At the optB86b-vdW level, CsIrO2 (cesium iridium oxide) (space group #164) shows a lowest optical phonon frequency at Γ (imaginary shown as negative) of 37.53 1/cm.

According to r2SCAN meta-GGA, the (100) surface of Ca-Rh-Ga compound CaRhGa3 (space group #107) (film 6.3 angstroms in thickness) has an average nearest-neighbour interatomic distance of 2.585 Å, a slab thickness between the outermost nuclei of 4.458 Å and a shortest interatomic distance of 2.417 Å.

At the rev-vdW-DF2 level, Ba4GaO (barium gallium oxide) (space group #11) shows a ΔHf of -1.0 eV per atom.

At the r2SCAN+rVV10 level, BaIn2As (barium indium arsenide) (space group #99) shows a free-carrier plasma energy without interband screening of 3.24 eV, a smallest eigenvalue of the unscreened plasma frequency tensor of 0.88 eV, an energy of the lowest plasmon mode of 11.02 eV, an interband absorption edge of 0.62 eV, a solar absorptance αs (opaque) of 53 % and a luminous transmittance T_lum for a 10 nm thin film of 26 %.